Within GFN1-xTB (tight binding), β-CuI (space group P6_3mc, #186) is found to have an orientationally averaged effective hole mass (harmonic average) of 0.933 mₑ. When CuI (γ, F-43m) is measured, the hole mass is 1.4 m_e.
Within PBEsol+D3, rock-salt OSr ((111) in-plane biaxial strain of +1%) is found to have an orientationally averaged effective hole mass (harmonic average) of 0.797 mₑ, an energy relative to the unstrained structure of 1.966 meV per atom and an average in-plane stress (tensile positive) of 1.876 GPa.
Within GLLB-SC, cubic BN (space group F-43m, #216) is found to have an orientationally averaged effective hole mass (harmonic average) of 0.401 mₑ.
cubic N4Sn3 (space group I-43d, #220) was studied in GGA-PBEsol (remark: doubtful), where its orientationally averaged effective hole mass (harmonic average) equals 0.888 mₑ.
half-Heusler TiNiGe (space group F-43m) (at 6 GPa) was studied in LDA (remark: doubtful), where its orientationally averaged effective hole mass (harmonic average) equals 0.885 mₑ.
Within LDA, cubic AgO3Ta ((001) in-plane biaxial strain of -1%) (remark: doubtful) is found to have an orientationally averaged effective hole mass (harmonic average) of 1.512 mₑ.
Within LDA, KInTe2 (space group I4/mcm) (on the lattice of TlInTe2) is found to have an orientationally averaged effective hole mass (harmonic average) of 0.536 mₑ.
K2HgO2 (space group I4/mmm) was studied in GGA-PBE (remark: doubtful), where its orientationally averaged effective hole mass (harmonic average) equals 2.688 mₑ.
Within WC, B1 BaTe (ε_[110] = +1.5%, uniaxial) is found to have an orientationally averaged effective hole mass (harmonic average) of 0.371 mₑ.
Within r²SCAN, rock-salt CaTe (space group Fm-3m) (at 1.5 GPa) is found to have an orientationally averaged effective hole mass (harmonic average) of 0.344 mₑ.
c-AsB ((111) in-plane biaxial strain of +0.8%) was studied in GFN1-xTB (tight binding), where its orientationally averaged effective hole mass (harmonic average) equals 0.203 mₑ, its energy relative to the unstrained structure equals 2.048 meV per atom and its average in-plane stress (tensile positive) equals 3.069 GPa.
orthorhombic AlGaN2 (space group Pmc2_1, #26) was studied in LDA, where its orientationally averaged effective hole mass (harmonic average) equals 0.611 mₑ.
Within PBE+D3, Cd5ZnS2Se4 (space group P3m1) is found to have an orientationally averaged effective hole mass (harmonic average) of 0.312 mₑ.
GeSi2O6 (space group C222) (+1.2% biaxial strain in the (100) plane) was studied in r²SCAN (remark: doubtful), where its orientationally averaged effective hole mass (harmonic average) equals 2.742 mₑ.
trigonal Al2GaP3 (space group P3m1, #156) ((0001) in-plane biaxial strain of -0.8%) was studied in LDA, where its orientationally averaged effective hole mass (harmonic average) equals 0.288 mₑ, its energy relative to the unstrained structure equals 1.596 meV per atom and its average in-plane stress (tensile positive) equals -1.619 GPa.
Within GGA-PBEsol, rhombohedral N3Na (ε_[0001] = +3%, uniaxial) is found to have an orientationally averaged effective hole mass (harmonic average) of 2.274 mₑ, an energy relative to the unstrained structure of 3.191 meV per atom and a uniaxial stress σ (positive in tension) of 2.424 GPa.
rock-salt BaS (space group Fm-3m) was studied in revTPSS, where its orientationally averaged effective hole mass (harmonic average) equals 0.600 mₑ.
monoclinic LuO7Si2Y (space group C2/m, #12) ((100) in-plane biaxial strain of -1.5%) was studied in r²SCAN, where its orientationally averaged effective hole mass (harmonic average) equals 2.895 mₑ, its energy relative to the unstrained structure equals 4.431 meV per atom and its average in-plane stress (tensile positive) equals -3.430 GPa.
Within r²SCAN+SOC, trigonal Al2N3Sc (space group P3m1, #156) (in the GaAl2N3 lattice) is found to have an orientationally averaged effective hole mass (harmonic average) of 1.598 mₑ.
Within GGA-PBEsol, cristobalite-type AsBO4 (space group I-4, #82) (remark: doubtful) is found to have an orientationally averaged effective hole mass (harmonic average) of 2.159 mₑ.
BeZn2S3 (space group P3m1) (+2% biaxial strain in the (10-10) plane) was studied in GGA-PBEsol, where its orientationally averaged effective hole mass (harmonic average) equals 0.442 mₑ, its energy relative to the unstrained structure equals 6.408 meV per atom and its average in-plane stress (tensile positive) equals 3.001 GPa.
cubic SrSnO3 (space group Pm-3m) was studied in TPSS (remark: doubtful), where its orientationally averaged effective hole mass (harmonic average) equals 1.000 mₑ.
tetragonal HfO6SnSr2 (space group I4/m, #87) was studied in GGA-PBE (remark: doubtful), where its orientationally averaged effective hole mass (harmonic average) equals 2.196 mₑ.
Within revPBE, alpha-B6O ((0001) in-plane biaxial strain of -3%) (remark: doubtful) is found to have an orientationally averaged effective hole mass (harmonic average) of 0.562 mₑ.
GeMgO3 ilmenite (8 GPa) was studied in LDA, where its orientationally averaged effective hole mass (harmonic average) equals 1.929 mₑ.
Within r²SCAN, trigonal B2GaN2P (space group P3m1, #156) is found to have an orientationally averaged effective hole mass (harmonic average) of 0.357 mₑ.
Within GGA-PBE, antiperovskite IK3O is found to have an orientationally averaged effective hole mass (harmonic average) of 1.308 mₑ.
Within r²SCAN, InScAl2O6 (space group Cm) is found to have an orientationally averaged effective hole mass (harmonic average) of 2.213 mₑ.
Within GGA-PBEsol, O3-NaO2Sc (space group R-3m, #166) ((0001) in-plane biaxial strain of +2%) (remark: doubtful) is found to have an orientationally averaged effective hole mass (harmonic average) of 0.969 mₑ.
Within GLLB-SC, zinc-blende CdSe ((001) in-plane biaxial strain of +1%) is found to have an orientationally averaged effective hole mass (harmonic average) of 0.237 mₑ. In the lab, unstrained CdSe (P63mc) shows a hole mass of 0.6 m_e.
InGaBP3 (space group Imm2) was studied in r²SCAN, where its orientationally averaged effective hole mass (harmonic average) equals 0.234 mₑ.
Within GGA-PBEsol, trigonal MgPb2S3 (space group P-3m1, #164) is found to have an orientationally averaged effective hole mass (harmonic average) of 0.224 mₑ, an isotropic shear modulus μ (Hill approximation) of 32.69 GPa, a polycrystalline Young's modulus (Hill) of 84.05 GPa, a single-crystal elastic constant C11 of 99.97 GPa and a single-crystal elastic constant C12 of 42.32 GPa.